DFT results

r²SCAN run on CoBO3 [R-3c] finished: cell volume V (hexagonal axes) = 234.0 Å³, number of formula units Z = 6
PBEsol+D3 run on Be2Mg2STe3 [P-4m2] finished: unit cell volume = 194.0 Å³, number of formula units Z = 1
r²SCAN run on TiNb3O4 [Pm-3n] finished: cell volume V (48 atoms) = 583.7 Å³, volume per atom = 12.16 Å³
MACE-MPA-0 (machine-learned potential) run on FeMn3ScLuC4 [C2] finished: unit-cell volume (20 atoms) = 216.9 Å³